First-principles data

| Crystal | Symmetry | Theory | Remark | Longitudinal sound velocity vl (polycrystalline) [km s⁻¹] | Transverse wave speed cT in a polycrystalline solid [km s⁻¹] | Debye temperature from elastic wave velocities [K] |
|---|---|---|---|---|---|---|
| MnPt5 | C2/m, No. 12 | DFT-r2SCAN | not the ground state | 4.212 | 1.977 | 267.8 |
| Zr4SeS7 | R3m, No. 160 | GFN1-xTB (tight binding) | - | 3.449 | 1.912 | 217.5 |
| NpS | Pm-3m, No. 221 | MACE-MPA-0 (machine-learned potential) | - | 3.556 | 1.688 | 209.9 |
| CrNi3S4 | P-43m, No. 215 | PET-OMat-S (machine-learned potential) | - | 4.798 | 2.521 | 323.4 |
| GaAl2In3P3Sb3 | Pmm2, No. 25 | DFT-r2SCAN | - | 4.721 | 2.668 | 294.1 |
| TiZrMoIr | F-43m, No. 216 | PET-OMat-S (machine-learned potential) | - | 5.218 | 2.647 | 345.8 |
| Mg2PbSiP4 | I-4, No. 82 | DFT-PBEsol | - | 5.220 | 2.712 | 316.1 |
| B2 TiRu | Pm-3m, No. 221 | MACE-MPA-0 (machine-learned potential) | - | 6.580 | 3.465 | 472.3 |